compound, symmetry, functional, result
Ir₄Al₂InSn₃, "Pm, no. 6", HISS, unit cell volume (10 atoms) 177.5 Å³
AgInSe2, R-3m, WC, volume of the unit cell (hexagonal axes) 265.9 Å³; number of atoms in the cell 12